First-principles data

tetragonal CrGa2 intermetallic (P4/mmm), (100) facet by RPBE → RPBE adsorption energy of H -0.42 eV, RPBE adsorption energy of OH -0.711 eV, DFT-RPBE adsorption energy of atomic hydrogen minus that of OH 0.29 eV
triclinic VYSe2S2 (P-1) by r2SCAN+rVV10 → electron occupation of the 4d subshell per yttrium atom 1.8, electron occupation of the 3d subshell per vanadium atom 3.7, centre of gravity of the occupied V 3d states with respect to the top of the valence band -2.52 eV, electron occupation of the 4p subshell per selenium atom 4.4, centre of gravity of the occupied Se 4p states with respect to the top of the valence band -1.97 eV, electron occupation of the 3p subshell per sulfur atom 4.5
DyPt2Ge2 (I4/mmm) by r2SCAN → reflectivity at 450 nm 40 %, reflectivity at 550 nm 48 %, reflectivity at 633 nm 52 %, reflectivity at 650 nm 55 %
AgZnGaTe3 (I-42d) by r2SCAN → density 5.78 g/cm³, decomposition energy (negative if stable) 10 meV atom⁻¹, cohesive energy per atom 2.74 eV atom⁻¹